At the DFT-r2SCAN level, strontium peroxide in I4/mmm, No. 139 shows a hole self-trapping energy of 0.98 eV and a depth of the self-trapped hole's level of 2.30 eV.